First-principles data

Rb₃Na₃ZnF₈ (R-3m) | r2SCAN | electric field gradient (EFG) Vzz at rubidium nuclei: -11.9 ×10²¹ V/m² | rubidium electric field gradient (EFG) asymmetry parameter: 0.01 | magnitude of the Rb quadrupole coupling constant: 38.5 MHz | highest NQR transition frequency for Rb: 19.2 MHz | electric field gradient (EFG) Vzz at sodium nuclei: 1.08 ×10²¹ V/m² | sodium electric field gradient (EFG) asymmetry parameter: 0.05